{"compound": "Ca(001) on a rock salt-type LiF(001) substrate", "method": "r2SCAN+rVV10", "remark": "this method failed a lab check: a work of adhesion's change between two substrates", "work of separation W_sep [J m⁻²]": 0.15, "min(W_sep, 2γ_metal) [J m⁻²]": 0.15, "Young contact angle θY [deg]": 136}
{"compound": "Ag(111) on a rhombohedral perovskite-type LaAlO3(11−20) substrate", "method": "r2SCAN+rVV10", "remark": "this method failed a lab check: a work of adhesion's change between two substrates", "work of separation W_sep [J m⁻²]": 0.77, "min(W_sep, 2γ_metal) [J m⁻²]": 0.77, "Young contact angle θY [deg]": 112}
{"compound": "Ag(001) on an antifluorite-type Na2O(110) substrate", "method": "r2SCAN+rVV10", "remark": "this method failed a lab check: a work of adhesion's change between two substrates", "work of separation W_sep [J m⁻²]": 0.950, "min(W_sep, 2γ_metal) [J m⁻²]": 0.953, "Young contact angle θY [deg]": 105}
{"compound": "Pnma SrHfO3(001) on P-4m2 Ga2AsP(100) [zincblende (110)]", "method": "r2SCAN+rVV10", "work of separation W_sep [J m⁻²]": 1.29, "closest atomic contact across the interface [angstrom]": 1.92, "interface dipole potential [eV]": -1.22}